Simulation summary

crystal; space group; theory; unit cell volume (4 atoms) [Å³]; volume per atom [Å³]
TaCo2In; P4/mmm; PBEsol; 57.25; 14.31